{"formula": "BiInSe3", "sg": "R3m", "xc": "HSE06 + spin-orbit coupling", "undoped conductivity over relaxation time (300 K) [×10¹⁸ per Ω m s]": 5.2e-06, "undoped conductivity over relaxation time (600 K) [×10¹⁸ per Ω m s]": 0.0060, "undoped conductivity over relaxation time (900 K) [×10¹⁸ per Ω m s]": 0.084}
{"formula": "Sc₃PtN", "sg": "#221", "xc": "r2SCAN meta-GGA", "unscreened plasma energy of free electrons [eV]": 3.55, "lowest plasmon [eV]": 12.33, "sunlight absorbed by an opaque piece [%]": 54, "daylight through a 10 nm film [%]": 39, "mean interband ε2 from 800 to 2500 nm": 22}